DFT results

* Pt₃Ag₂ [P3̄m1, #164]: r²SCAN DOS at EF with SOC 0.61 per eV per atom
* Mg₆IrZn₁₂ [R3̄, #148]: r²SCAN DOS at EF with SOC 0.29 per eV per atom, cohesive energy per atom with spin-orbit coupling (SOC) 1.94 eV atom⁻¹
* ScTa₂S₆ [C2/m, #12]: r2SCAN+rVV10 DOS at EF with SOC 0.36 per eV per atom, cohesive energy per atom with spin-orbit coupling (SOC) 5.66 eV atom⁻¹
* Ca₄Sn₅Ge₂ [P2/m, #10]: r²SCAN DOS at EF with SOC 0.36 per eV per atom
* Sr₂CaZn₃Sn₄ [P4̄m2, #115]: r²SCAN DOS at EF with SOC 0.21 per eV per atom
* Sc₃SnO [P4/mbm, #127]: r²SCAN DOS at EF with SOC 0.60 per eV per atom
* AcRhBr [R3̄m, #166]: r2SCAN+rVV10 DOS at EF with SOC 0.23 per eV per atom
* AgTa₃S₆ [P6₃/mcm, #193]: r²SCAN DOS at EF with SOC 0.45 per eV per atom